Simulation summary

Formula; Space group; Theory; Result
tetragonal TaIr4Ge; I4/mmm; r2SCAN meta-GGA; cell volume V (24 atoms) 351.6 Å³
tetragonal strontium lanthanum aluminate; I4mm; r2SCAN meta-GGA; "unit-cell volume 177.4 Å³; number of formula units Z 2; volume per atom 12.67 Å³"
BeCd2MgSe4; Pmm2; PET-OMat-S (machine-learned potential); unit cell volume (Z = 1) 204.6 Å³
GaPSe2S2; P21/c; HSE06 hybrid DFT; "conventional cell volume 691.2 Å³; number of atoms in the cell 24; volume per atom 28.80 Å³"
CaRuO4F; C2/m; DFT (PBEsol); unit cell volume (Z = 4) 476.0 Å³
orthorhombic NiIn4; Ccce; DFT (PBEsol); volume of the conventional unit cell (Z = 4) 441.0 Å³
monoclinic ZrPtP2Cl2; P2/m; MACE-MPA-0 (machine-learned potential); "unit-cell volume (6 atoms) 125.4 Å³; volume per atom 20.90 Å³"
cubic Mo3Zn2N; P4132; r2SCAN+rVV10; unit cell volume (Z = 4) 308.6 Å³